DFT results

r2SCAN+rVV10 predicts that Bi5Sn2Sr4 [P2/m] has a stiffness coefficient c11 of 65.5 GPa, a stiffness coefficient c12 of 22.2 GPa, a stiffness coefficient c13 of 38.0 GPa, a stiffness coefficient c22 of 52.2 GPa, a stiffness coefficient c23 of 23.8 GPa and a stiffness coefficient c33 of 70.5 GPa.

r2SCAN+U and HSE06 predicts that AlNiBi2O6 [R3] has a stiffness coefficient c11 of 265 GPa, a stiffness coefficient c12 of 127 GPa, a stiffness coefficient c13 of 67.7 GPa, a stiffness coefficient c33 of 174 GPa, a stiffness coefficient c44 of 67.3 GPa and a stiffness coefficient c14 of 5.8 GPa.

r2SCAN+rVV10 predicts that Cr2Mn3Te8 [P-3m1] has a stiffness coefficient c11 of 77.0 GPa, a stiffness coefficient c12 of 28.4 GPa, a stiffness coefficient c13 of 28.3 GPa, a stiffness coefficient c33 of 48.8 GPa, a stiffness coefficient c44 of 25.3 GPa and a stiffness coefficient c14 of 3.7 GPa.

r²SCAN gives Be13Nd [Fm-3c] a stiffness coefficient c11 of 286 GPa, a stiffness coefficient c12 of 24.1 GPa and a stiffness coefficient c44 of 125 GPa.

r²SCAN predicts that CsC2N7O6 [P-1] has a stiffness coefficient c44 of 3.6 GPa, a stiffness coefficient c55 of 3.3 GPa, a stiffness coefficient c66 of 5.7 GPa, a stiffness coefficient c14 of 0.2 GPa, a stiffness coefficient c15 of 0.5 GPa and a stiffness coefficient c16 of -0.3 GPa.

r2SCAN+U gives VZr2NaF11 [C2/m] a stiffness coefficient c44 of 28.8 GPa, a stiffness coefficient c55 of 55.5 GPa, a stiffness coefficient c66 of 11.4 GPa, a stiffness coefficient c15 of 29.2 GPa, a stiffness coefficient c25 of -21.5 GPa and a stiffness coefficient c35 of -50.5 GPa.

r²SCAN predicts that Al2Rb2Si3O10 [Fdd2] has a stiffness coefficient c11 of 45.3 GPa, a stiffness coefficient c12 of 25.5 GPa, a stiffness coefficient c13 of 10.2 GPa, a stiffness coefficient c22 of 55.6 GPa, a stiffness coefficient c23 of 8.3 GPa and a stiffness coefficient c33 of 86.6 GPa.

r²SCAN gives Rh2NiB2 [C2/c] a stiffness coefficient c46 of 27.7 GPa.

r²SCAN predicts that Ag2ZnS4C4N4 [C2/c] has a stiffness coefficient c11 of 43.1 GPa, a stiffness coefficient c12 of 17.1 GPa, a stiffness coefficient c13 of 7.8 GPa, a stiffness coefficient c22 of 21.3 GPa, a stiffness coefficient c23 of 5.6 GPa and a stiffness coefficient c33 of 11.9 GPa.

r²SCAN gives Pt7MgSi2 [I4/mmm] a stiffness coefficient c11 of 304 GPa, a stiffness coefficient c12 of 193 GPa, a stiffness coefficient c13 of 161 GPa, a stiffness coefficient c33 of 300 GPa, a stiffness coefficient c44 of 64.0 GPa and a stiffness coefficient c66 of 128 GPa.

r²SCAN gives ZnFe6V5 [Immm] a stiffness coefficient c11 of 253 GPa, a stiffness coefficient c12 of 84.3 GPa, a stiffness coefficient c13 of 50.1 GPa, a stiffness coefficient c22 of 205 GPa, a stiffness coefficient c23 of 87.2 GPa and a stiffness coefficient c33 of 240 GPa.

r²SCAN gives Al2InN3 [Cmc21] a stiffness coefficient c44 of 95.9 GPa, a stiffness coefficient c55 of 94.1 GPa and a stiffness coefficient c66 of 103 GPa.